Computed values

| crystal | space group | system | method | remark | result |
|---|---|---|---|---|---|
| Ta3AsP2 | P-6m2 | (11-20) surface, 8.3 Å film | HISS | - | computed band gap E_g 0.00 eV |
| TaIr | #141 | Nb-for-Ta substitution (NbTa), site fraction 1/18 | PET-OMAD-S (machine-learned potential) | - | substitutional energy 0.15 eV |
| Sr2Sc2(B2O5)(BO3)2 | #2 | vacant O site (VO), crystallographic site 2i, (x, y, z) = (0.04, 0.24, 0.56) | HSE06 | - | transition level ε(+2/0) measured from the VBM 3.89 eV; transition level ε(+2/0) measured down from the CBM 2.57 eV; transition level ε(0/-1) measured from the VBM 5.49 eV; transition level ε(0/-1) measured down from the CBM 0.97 eV; transition level ε(-1/-2) measured from the VBM 5.71 eV; transition level ε(-1/-2) measured down from the CBM 0.75 eV |
| CdHg3STe3 | Amm2 | Zn substituting for Cd, 1 in 4 | HSE06 | - | computed E_LUMO − E_HOMO 0.131 eV |
| Ru3Ni | Pmm2 | -0.75% biaxial strain in the (001) plane | LAK | - | electronic density of states near the Fermi level (within about 0.2 eV) 1.041 states/eV per atom; mean carrier speed at the Fermi energy 3.420 10⁵ m/s; strain energy E_s 2.409 meV atom⁻¹; average of the two in-plane principal stresses (tension taken as positive) -3.845 GPa |
| Fe2CoSi | #71 | - | r2SCAN | - | plasma frequency ω_p 5.48 eV; Fermi velocity v_F (rms) 5.55 ×10⁵ m/s; ρ_0 × λ 10.1 ×10⁻¹⁶ Ω m²; minimum plasma energy ħω_p 5.18 eV; largest principal plasma frequency 5.83 eV; ρλ product along the best axis 8.38 ×10⁻¹⁶ Ω m² |
| YMnInBr6 | #163 | - | r2SCAN+U+rVV10 | - | energy above the ground-state hull 34 meV atom⁻¹; density ρ 4.07 g/cc |
| M'-YTaO4 | - | [010], [100] shear strain component = +4.5% | PBEsol | - | lowest q = 0 optical phonon frequency ν_opt (minus sign if imaginary) 116.9 cm-1 |
| Sr2ZnAl3 | Cm | (010) surface, ending in Sr2ZnAl3 over Sr2ZnAl3 | r2SCAN | - | displacement of surface strontium atoms away from the middle of the slab 0.20 angstrom; displacement of surface zinc atoms away from the middle of the slab -0.18 angstrom |
| MoFe2GaN | P4/mmm | - | r2SCAN | - | molybdenum 4d density of states at the Fermi energy per eV per molybdenum atom 0.43; iron 3d density of states at the Fermi energy per eV per iron atom 0.76; gallium 4s density of states at the Fermi energy per eV per gallium atom 0.010; gallium 4p density of states at the Fermi energy per eV per gallium atom 0.11; nitrogen 2p density of states at the Fermi energy per eV per nitrogen atom 0.032 |
| PrPdAl | #189 | - | r2SCAN | - | V/N 21.5 Å^3/atom |
| CaMg5(CO3)(PO4)3(OH) | #2 | - | r2SCAN+rVV10 | - | bulk-to-shear modulus ratio 1.59; longitudinal sound velocity 7.57 km/s; transverse speed of sound 4.43 km/s; mean acoustic wave velocity 4.91 km/s; Θ_D 667 K; amorphous limit of the lattice thermal conductivity 1.9 W m⁻¹ K⁻¹ |
| NH4BPO4F | #198 | - | HSE06 | - | computed band gap E_g 7.82 eV |
| MgGa2GeN4 | #121 | - | r2SCAN+rVV10 | - | K_0 184 GPa |
| Be4Te3Se | P-4m2 | Be vacancy, site 2g at 0 0.5 0.61 | HSE06 | further charges may be stable | transition level ε(-1/-2) measured from the VBM 0.79 eV; transition level ε(-1/-2) measured down from the CBM 1.84 eV |
| Ba2SrTaO6 | #12 | - | r2SCAN | - | computed band gap including spin-orbit coupling 0.00 eV |